Computed values

At the GGA-PBEsol level, Ir2Mn3CrTi6 (space group #38) shows a unit cell volume of 323.1 Å³ and a number of formula units Z of 2.
According to PET-OMAD-S (machine-learned potential), Mo3B4 (space group #71) has a volume of the unit cell (Z = 2) of 132.8 Å³.
According to r²SCAN, Bi2Pb5S8 (space group #63) has a unit cell volume of 1592 Å³ and a number of atoms in the cell of 60.
According to r²SCAN, PbSiN2 (space group Pna21) has a volume of the unit cell of 216.2 Å³, a number of atoms in the cell of 16 and a volume per atom of 13.51 Å³.
According to PET-OMat-S (machine-learned potential), PbSi3O8 (space group P2/m) has a volume of the conventional unit cell of 113.9 Å³, a number of atoms in the cell of 12 and a volume per atom of 9.493 Å³.
At the r²SCAN level, SnZnAu6 (space group #12) shows a conventional cell volume (Z = 2) of 293.8 Å³.
According to r²SCAN, NbSbO5 (space group Cc) has a unit cell volume of 330.7 Å³ and a number of formula units Z of 4.
According to rev-vdW-DF2, GaBP2 (space group #39) has a unit cell volume (Z = 4) of 312.0 Å³ and a volume per atom of 19.50 Å³.
According to rVV10, CuInS (space group #28) has a unit-cell volume (12 atoms) of 293.2 Å³ and a volume per atom of 24.43 Å³.
At the r²SCAN level, InZnBa3 (space group #63) shows a unit cell volume of 851.6 Å³, a number of atoms in the cell of 20 and a volume per atom of 42.58 Å³.
At the GGA-PBE level, SnGeSb2Te3Se2 (space group #8) shows a unit cell volume (Z = 2) of 570.0 Å³.
At the GGA-PBEsol level, LiZr5 (space group #123) shows a conventional cell volume (6 atoms) of 128.7 Å³.